ScNiB2 (Pnma) by r2SCAN => unit cell volume (16 atoms) 164.5 Å³, volume per atom 10.28 Å³
NbTaW7 (Fmm2) by PBEsol => unit cell volume 577.4 Å³, number of atoms in the cell 36
Mg2Be3SSe4 (R3m) by PBEsol => unit cell volume (hexagonal axes) 590.9 Å³, number of formula units Z 3, volume per atom 19.70 Å³
W8NbMo (P-1) by HSEsol+SOC => unit cell volume 157.1 Å³, number of atoms in the cell 10
Ti2Ta3Mo4 (P-3m1) by r2SCAN => unit cell volume 148.3 Å³, number of formula units Z 1
ScZrPd6 (P4/mmm) by r2SCAN => unit cell volume 126.5 Å³, number of atoms in the cell 8, volume per atom 15.81 Å³
SrCu2Ga (R-3m) by r2SCAN => unit cell volume (hexagonal axes, 12 atoms) 249.5 Å³
Sr6Pt2Au (P-31m) by optB88-vdW => unit cell volume (9 atoms) 341.9 Å³
MgZn3Se2S2 (Cmm2) by PBEsol => unit cell volume 345.8 Å³, number of formula units Z 2, volume per atom 21.61 Å³
ZrSn3O8 (P2) by r2SCAN => unit cell volume 144.5 Å³, number of formula units Z 1
Y3ScSb4 (P2/c) by r²SCAN+rVV10 => unit cell volume 455.5 Å³, number of formula units Z 2
GaAl (C2/m) by PBEsol => unit cell volume 135.5 Å³, number of formula units Z 4
NbTaGe (I4/mmm) by SevenNet-0 (machine-learned potential) => unit cell volume 210.1 Å³, number of atoms in the cell 12
LaRuGe (P4/nmm) by r2SCAN => unit cell volume 133.0 Å³, number of atoms in the cell 6, volume per atom 22.17 Å³
Al3B5N5P3 (Cm) by r²SCAN+D3(BJ)-ATM => unit cell volume (32 atoms) 348.4 Å³
defect chalcopyrite HgGa2S4 (I-4) by HSE06+D3 => unit cell volume 305.1 Å³, number of atoms in the cell 14
BiSbS2I2 (Pmn21) by PBE+D3(BJ) => unit cell volume (Z = 2) 352.6 Å³
Co3O4 (Fd-3m) by PET-OMat-S (machine-learned potential) => unit cell volume 539.0 Å³, number of atoms in the cell 56
Co3Pd2 (C2/m) by MEAM (force field) => unit cell volume (10 atoms) 126.3 Å³
ordered ZrTe1.75Se0.25 (P3m1) by r²SCAN+D3(BJ) => unit cell volume (12 atoms) 363.6 Å³
ZnC2N3 (C2/m) by r²SCAN+rVV10 => unit cell volume 412.6 Å³, number of atoms in the cell 24, volume per atom 17.19 Å³
GeS2 (P4_2/nmc) by PET-OMat-S+D3(BJ) (machine-learned potential) => unit cell volume 129.3 Å³, number of atoms in the cell 6
AgNbO3 (P4/mbm) by r2SCAN => unit cell volume 121.5 Å³, number of formula units Z 2, volume per atom 12.15 Å³
SrTi2HfO6 (P4/mmm) by LDA => unit cell volume 110.6 Å³, number of atoms in the cell 10